DFT results

Q: What does r²SCAN + SOC give for holes in Mg2(BO3)F (Pnma, orthorhombic) (remark: The holes are so heavy that they may hop rather than move in bands, which the calculation assumes)?
A: The thermopower S with 1e+18 carriers/cm³ at 600 K is 848 μV/K, the thermopower S with 1e+19 carriers/cm³ at 600 K is 650 μV/K, the thermopower S with 1e+20 carriers/cm³ at 600 K is 451 μV/K and the thermopower S with 1e+21 carriers/cm³ at 600 K is 250 μV/K.

Task: estimate the DFT-PBEsol result for ordered Zn0.25Cd0.75Te (Pmm2, orthorhombic).
Answer: effective mass of electrons 0.06 mₑ